First-principles data

Formula & Symmetry & Case & Functional & Bulk modulus [GPa] \\
\hline
calcium hafnium tantalum antimonide Ca$_{2}$HfTaSb$_{4}$ & P2/m & - & MACE-MPA-0 (machine-learned potential) & 55 \\
SrGeN$_{2}$ & I$\bar{4}$2d & - & GGA-PBEsol & 116 \\
silver manganese vanadium telluride Ag$_{3}$Mn$_{3}$VTe$_{8}$ & R$\bar{3}$m & - & GGA-PBEsol & 53 \\
Nb-Pt compound NbPt$_{3}$ & Pm$\bar{3}$m & keeping the NbIr$_{3}$ lattice & HSE & 369 \\